[MACE-MPA-0 (machine-learned potential)] Ni8AuCoSn2 (space group No. 156) (remark: without LO-TO splitting): ω_max(Γ) = 216 cm⁻¹